compound, symmetry, method, result
Mg4AuAl, I422, PBEsol, cell volume V (Z = 2) 241.5 Å³
MgZnO2, P4/mmm, PBEsol, volume of the conventional unit cell (4 atoms) 38.25 Å³; volume per atom 9.562 Å³
LaTi2SbO6, Cm, AM05, unit cell volume (20 atoms) 244.7 Å³
LaScSi2O7, C2, r²SCAN, cell volume V (22 atoms) 281.3 Å³
Cd3SSe2, P3m1, LDA, unit cell volume 158.8 Å³; number of atoms in the cell 6
NbW3S7Se, P3m1, rev-vdW-DF2, unit cell volume (Z = 1) 222.3 Å³
ordered Cd0.5Zn0.5Se, R3m, Stillinger-Weber (force field), volume of the unit cell (hexagonal axes) 300.9 Å³; number of atoms in the cell 12
KSc12Te15, P-62m, r2SCAN+rVV10, cell volume V (Z = 1) 831.0 Å³
AuCuSeS3, P21/m, HSE06, unit-cell volume (12 atoms) 252.2 Å³; volume per atom 21.02 Å³
Cu2Ga2STe3, C2, r²SCAN, unit cell volume 398.5 Å³; number of atoms in the cell 16
FeCo4Zn2Sn, P4/mmm, PBEsol, unit-cell volume 95.79 Å³; number of atoms in the cell 8
Pd2Cu3In3, P-62m, PBEsol, unit cell volume (Z = 1) 129.7 Å³
Nb8Pd, Fmmm, r²SCAN, unit cell volume (36 atoms) 634.2 Å³
HfO2, P42/nmc, PBE+D3(BJ), cell volume V 67.07 Å³; number of atoms in the cell 6
LAO, I4/mcm, PET-OMat-S+D3(BJ) (machine-learned potential), volume of the unit cell 217.7 Å³; number of formula units Z 4
W2IrPt, Pmmm, r²SCAN, unit cell volume (4 atoms) 60.29 Å³
PtNi2Cu2Al5, P4mm, PET-OMat-S (machine-learned potential), unit-cell volume (10 atoms) 130.5 Å³; volume per atom 13.05 Å³
Mg2FeGeO6, Cc, r²SCAN, volume of the conventional unit cell (Z = 4) 437.2 Å³
RuIr, R-3m, LDA, "cell volume V (hexagonal axes, Z = 3) 81.22 Å³"
ScInS2, P63/mmc, TM, volume of the unit cell 174.9 Å³; number of formula units Z 2; volume per atom 21.87 Å³
Ti2Br5F, Amm2, r2SCAN+D3(BJ), volume of the conventional unit cell 435.2 Å³; number of formula units Z 2
TiNiP, P-6m2, PBEsol, unit cell volume (3 atoms) 38.41 Å³
V3Ge, Pm-3m, PBEsol, conventional cell volume (4 atoms) 52.97 Å³; volume per atom 13.24 Å³
CoCuGa3, P3m1, PBE, unit cell volume 72.80 Å³; number of atoms in the cell 5
WO3, P4/nmm, r²SCAN, conventional cell volume (8 atoms) 111.5 Å³
Fe3Pt4Ni2, C2/m, r²SCAN, volume of the conventional unit cell 241.3 Å³; number of atoms in the cell 18
Ga2PSb, R3m, r²SCAN, "conventional cell volume (hexagonal axes, 12 atoms) 293.0 Å³; volume per atom 24.42 Å³"
TmNi8P2, C2/m, PBE, volume of the unit cell 267.1 Å³; number of atoms in the cell 22; volume per atom 12.14 Å³
GaAl3As2BiSb, Cm, PBEsol, unit cell volume 422.5 Å³; number of atoms in the cell 16
BaCuTe2Se4, I-42m, r2SCAN+rVV10, unit cell volume 435.8 Å³; number of formula units Z 2; volume per atom 27.24 Å³
CoScVS4, Cm, r2SCAN+rVV10, unit cell volume (Z = 2) 243.5 Å³; volume per atom 17.39 Å³
W2Mo2TeS3Se4, Pm, r2SCAN+D3(BJ), volume of the unit cell 241.6 Å³; number of formula units Z 1; volume per atom 20.13 Å³